First-principles data

1. Ba4Mn6BiSbAs6 (space group Immm): r²SCAN density ρ 5.94 g cm⁻³, E_compound − E_competing phases 26 meV/atom, cohesive energy (E_coh) 3.70 eV per atom, Fermi-level density of states 0.04 per eV per atom
2. fcc Y (space group Fm-3m, no. 225), without spin polarization: r²SCAN density ρ 4.44 g cm⁻³, cohesive energy (E_coh) 4.05 eV per atom, Fermi-level density of states 1.676 per eV per atom [expt.: Y (P63/mmc): cohesive energy 4.25 eV per atom (300 K, heat of atomization); Y (hex, P63/mmc): density 4.46 g/cm³]